Simulation summary

1. (201)-oriented N4Sc3Ta surface (Cmmm): BEEF-vdW, on RPBE's structures ΔE_ads of O* (DFT, BEEF-vdW) -1.21 eV